First-principles data

HSE06 + spin-orbit coupling gives the interface of AlxGa1−xN (x = 0.1875) with In0.1875Al0.5Ga0.3125N, strained to GaN (0001) (remark: this method failed a lab check: barrier for holes) a hole barrier from the first layer into the second of -0.017 eV.